formula, space group, method, L*, a*, colour coordinate b*, chroma C*
ScHfZr2, "R3m, no. 160", r2SCAN, 80, 0.00, 3, 3
SrMg9Zn2, "I4_1/amd, no. 141", r2SCAN, 91, 0.00, -2, 2
NdPtSn, "P-62m, no. 189", r2SCAN, 76, 4, 4, 6
FeCo6Zn, P-6m2, r2SCAN, 84, -1, -2, 2
NiGe, "P6_3/mmc, no. 194", r2SCAN, 81, -6, 5, 8
SrCoAl2, "Cmcm, no. 63", r2SCAN, 73, 7, 9, 11
MnPt6Cu, Fm-3m, r2SCAN, 85, 0.00, -2, 2
NbRu4Ga3, "Pmmm, no. 47", r2SCAN, 77, 0.00, -2, 2
ScHf3Al8, "R3m, no. 160", r2SCAN, 83, -2, 2, 3
SrPdGa2, "R-3m, no. 166", r2SCAN, 75, 1, 17, 17
SrRh6Sn6, "Immm, no. 71", r2SCAN, 75, 3, 3, 4
Pt12Sn3Bi, "P4/mmm, no. 123", r2SCAN, 82, 2, -1, 2
BiIn2Te3, "Immm, no. 71", r2SCAN+rVV10, 82, 3, -4, 5
MgHfP2, "R-3m, no. 166", r2SCAN, 76, 0.00, 20, 20
La2IrCl, "R-3m, no. 166", r2SCAN+rVV10, 54, 11, -18, 20
V3Mn2, "P4/mmm, no. 123", r2SCAN, 76, 0.00, 0.00, 0.00
Li6Mg3Zn, "P2_1/m, no. 11", r2SCAN, 90, -4, -2, 4
Ba2CuZn4Ga3, P-4m2, r2SCAN, 80, 2, 5, 5
SrMg4Ga4, P42/nmc, r2SCAN, 86, 0.00, 1, 1
La2YAg2, P4/mbm, r2SCAN, 81, -3, 12, 12
La3Pt, "Pnma, no. 62", r2SCAN, 85, -2, 8, 8
Sr3Pt2Bi3, "Cmcm, no. 63", r2SCAN+rVV10, 70, 3, -2, 3
La2RuAgIn, P21/m, r2SCAN, 79, 1, 1, 2
CuTaNbTe4, "Pm, no. 6", r2SCAN, 66, 0.00, -4, 4